Rb5NdO4 [Pmmn]
functional: r²SCAN+rVV10
unit cell volume (20 atoms): 509.2 Å³